{"formula": "scheelite-type CaZnF4", "case": "(001) slab, 2 F termination above CaZn, from the bulk band edges", "xc": "DFT (r2SCAN)", "valence band maximum below the vacuum level [eV]": 9.0}
{"formula": "orthorhombic BaSi2", "case": "(001) slab, Ba termination above 2 Si, from the bulk band edges", "xc": "hybrid DFT (HSE06)", "valence band maximum below the vacuum level [eV]": 3.2}
{"formula": "InGeS3", "sg": "#162", "case": "(2-1-15) slab, 0.5 S (out of InGeS3) termination above Ge0.5S1.5 (out of InGeS3), InGe0.5S1.5 (out of InGeS3), InGeS2.5 (out of InGeS3) and InGeS3, from the bulk band edges", "xc": "hybrid DFT (HSE06)", "valence band maximum below the vacuum level [eV]": 7.2}
{"formula": "Cs2B12H12", "sg": "#202", "case": "(110) slab, H termination above 2 H, B and B2H2, from the bulk band edges", "xc": "hybrid DFT (HSE06)", "valence band maximum below the vacuum level [eV]": 7.9}
{"formula": "Cd2Hg2SSe3", "sg": "#156", "case": "(11-20) slab, film thickness 10.7 Å", "xc": "DFT (r2SCAN)", "valence band maximum below the vacuum level [eV]": 5.8}
{"formula": "CeH2P2O6", "sg": "#164", "case": "2D sheet, 2 ML", "xc": "r2SCAN+D3(BJ)", "valence band maximum below the vacuum level [eV]": 7.0}
{"formula": "CaZn2As2", "sg": "#164", "case": "(0001) slab, Zn termination above As, from the bulk band edges", "xc": "hybrid DFT (HSE06)", "valence band maximum below the vacuum level [eV]": 4.6}
{"formula": "Ba2GeTe2S2", "sg": "#11", "case": "(10-4) slab, Ba0.5Te0.5 (out of Ba2GeTe2S2) termination above half a layer of Ba2GeTe2S2, Ba1.5GeTe1.5S2 (out of Ba2GeTe2S2) and Ba2GeTe2S2, from the bulk band edges", "xc": "hybrid DFT (HSE06)", "valence band maximum below the vacuum level [eV]": 3.7}
{"formula": "Zn2Fe2OTe3", "sg": "P-4m2", "case": "(001) surface, ending in half a plane of Te over Zn, from the bulk band edges", "xc": "hybrid DFT (HSE06)", "valence band maximum below the vacuum level [eV]": 5.2}